Simulation summary

compound	symmetry	functional	result
CaBi2F8	I4/mmm	r²SCAN	B/G ratio 2.76; P-wave velocity V_P 4.12 km s⁻¹; v_t 2.04 km s⁻¹; mean acoustic wave velocity 2.29 km s⁻¹; Debye temp. 272 K; κ_L,min 0.73 W/m-K
CaCoF4	Cmmm	r2SCAN+U shifted to the HSE06 gap	refractive index n (λ → ∞) 1.47; high-frequency dielectric constant ε_∞ 2.17; refractive index at 589 nm 1.48; long-wavelength Δn 0.028; birefringence Δn at 589 nm 0.029; constringence 81